First-principles data

## NiPtSi2 (Pmc2_1), (010) surface plane, 11.7 Å thick layer
MACE-MPA-0 (machine-learned potential) results
surface energy: 1.8 J/m²

## SnYbGe (Cmcm)
r²SCAN results
resistivity at 300 K of a square wire 8 nm wide in r2SCAN: 26.4 μΩ cm